With DFT-r2SCAN, we obtain for LaRhGe3 (I4mm) a net magnetic moment of 0.00 μB/formula unit. With DFT-r2SCAN, we obtain for Al2 Fe6 Ga3 Nb1 (P2/m) a magnetic moment per formula unit of 0.00 μB. Calculations on Y3ScO6 (R-3) with r2SCAN+U yield a total magnetic moment per formula unit of 0.00 μB. Calculations on Ni1 O6 Ta2 (P4_2/mnm) with HSEsol (remark: other calculations of this phase find no net moment) yield a total magnetization of 2.00 μB per formula unit. Calculations on Bi2 Co3 Cu1 Sn1 Zr3 (Imm2) with r2SCAN+rVV10 yield a total magnetic moment of 0.00 μB/formula unit. Calculations on ScSbFe2O6 (R3) with PBEsol+SOC (remark: not the ground state) yield a magnetic moment per formula unit of 8.00 μB. Calculations on N2 Sb1 Th2 (I4/mmm) with DFT-r2SCAN yield a total spin moment of 0.00 μB/formula unit. Calculations on Fe2CoAl4 (I4/mmm) with DFT-r2SCAN (remark: the magnetic order is undecided) yield a total magnetic moment per formula unit of 0.00 Bohr magnetons. With r2SCAN+rVV10, we obtain for Nb4 S5 (Cmc2_1) a net moment of 0.00 μB/formula unit. With BEEF-vdW, we obtain for Co4 In2 Pd2 Sc3 Sn1 (Immm) (remark: the magnetic order is undecided) a magnetic moment of 3.0 μB/formula unit. With rev-vdW-DF2, we obtain for Mo1 Pt2 Te8 V1 (P2) a magnetic moment of 0.44 μB per formula unit. With DFT-r2SCAN, we obtain for Ca2 O1 Se1 (C2/m) a magnetic moment per formula unit of 0.00 μB.